Simulation summary

Calculations on AlW3 (Immm) with EAM (force field) yield a volume per atom of 16.5 Å3/atom.
With r²SCAN, we obtain for V2B3 on β-Ga2O3(001) an interface energy per unit area of 2.24 J/m².
With r²SCAN, we obtain for La4Ni2Zn3 (C2/m) a (ρλ)_max (worst transport axis) of 22.1 ×10⁻¹⁶ Ω m².
With r²SCAN, we obtain for ordered Sr0.2Ca0.8S (C2/m) an avg. on-site spring constant k of Sr of 103 N/m, an avg. on-site spring constant k of Ca of 85 N/m and an avg. on-site spring constant k of S of 90 N/m.
Calculations on AsCCr4Mn2 (P-3m1) with PET-OMat-S (machine-learned potential) yield a volume per atom of 11.4 Å3/atom.
With r²SCAN, we obtain for Pb5Zr3Ti2O15 (Cm) (remark: signs depend on the cell's orientation) a linear electro-optic coefficient r23 of 3.15 pm/V, a linear electro-optic coefficient r11 of 2.40 pm/V, a linear electro-optic coefficient r31 of 0.56 pm/V and a linear electro-optic coefficient r53 of -0.13 pm/V.
Calculations on PtTe2 on AlGaAs2(110) with r2SCAN with HSE06 band edges (remark: this method failed its lab check) yield a ΦBn of 0.73 eV and a ΦBp of 1.01 eV.
With r2SCAN+rVV10, we obtain for the Zn(0001)/diamond-type C(001) interface (remark: this method failed its lab check) a work of separation (WoS) of 1.91 J/m², a Wad (capped at 2γ_metal) of 1.15 J/m² and a contact angle (CA) of 0 deg.
With PBEsol, we obtain for the (100) surface of YMnVSi2 (I-4m2) (5.7 Å film) (remark: doubtful) an average nearest-neighbor distance of 2.485 Å, a slab thickness between the outermost nuclei of 3.936 Å and a shortest interatomic contact of 2.345 Å.
With r2SCAN + spin-orbit coupling, we obtain for CsCu3O2 (P-3m1) an intrinsic σ/τ along the a axis at 900 K of 0.00039 ×10¹⁸ per Ω m s and an undoped conductivity σ along lattice vector c divided by scattering time τ at 900 K of 0.00011 ×10¹⁸ per Ω m s.
Calculations on CrMoO6V2 (R3) with r²SCAN (remark: doubtful) yield a magnetic moment per atom of 0.14 μ_B/atom.
With r²SCAN, we obtain for GaN3Sr3 (P63/m) an electron effective mass in the ab plane of 0.20 mₑ and an electron m* (∥ c) of 0.43 mₑ.